We ran r²SCAN on La₂CuAu₃ (Imm2) and found that its energy of formation is -0.75 eV per atom.